Q: What does MACE-MPA-0 (machine-learned potential) give for Mn3Cu3Sn2 [Amm2]?
A: The cell volume V (16 atoms) is 238.4 Å³ and the volume per atom is 14.90 Å³.

Task: estimate the rVV10 result for BiSbSTeSe [Cm].
Answer: unit cell volume (20 atoms) 607.1 Å³

Q: What does r²SCAN give for GaSiO2(BO3) [C2/c]?
A: The unit-cell volume (Z = 8) is 880.0 Å³.

Task: estimate the r2SCAN+rVV10 result for LiTaB3 [R-3m].
Answer: unit cell volume (hexagonal axes) 308.1 Å³, number of atoms in the cell 30 and volume per atom 10.27 Å³

Task: estimate the r²SCAN result for Ti3CNS [P-3m1].
Answer: unit cell volume 136.9 Å³, number of formula units Z 2 and volume per atom 11.41 Å³

Task: estimate the r2SCAN+rVV10 result for Ti2VTe4 [C2/m].
Answer: unit cell volume (14 atoms) 342.9 Å³

Q: What does r²SCAN give for Li2CaMgCl6 [R3]?
A: The unit cell volume (hexagonal axes, Z = 3) is 649.6 Å³.

Q: What does r²SCAN give for BaYMn2O6 [Fm-3m]?
A: The conventional cell volume is 459.6 Å³ and the number of formula units Z is 4.

Task: estimate the r²SCAN result for FeCo8Ir2 [C2/m].
Answer: conventional cell volume (Z = 2) 258.3 Å³

Task: estimate the r²SCAN result for HgZn4SSe4 [R3m].
Answer: cell volume V (hexagonal axes, 30 atoms) 699.5 Å³

Task: estimate the HSE result for TaMoN2 [Pmma].
Answer: volume of the conventional unit cell 81.23 Å³ and number of formula units Z 2

Q: What does SevenNet-0+D3(BJ) (machine-learned potential) give for alpha-gallium phosphate [P3_121]?
A: The volume of the conventional unit cell is 233.1 Å³ and the number of formula units Z is 3.

Task: estimate the vdW-DF2 result for tin selenide [I4/mmm].
Answer: unit cell volume 275.0 Å³ and number of atoms in the cell 8

Q: What does GGA-PBEsol give for MgZnSSe [Cc]?
A: The volume of the conventional unit cell (16 atoms) is 359.4 Å³ and the volume per atom is 22.46 Å³.

Q: What does GGA-PBEsol give for LaO3 [Cmcm]?
A: The cell volume V (16 atoms) is 209.1 Å³.

Q: What does optB88-vdW give for Zr2Al3 [P4/m]?
A: The cell volume V (Z = 2) is 187.0 Å³.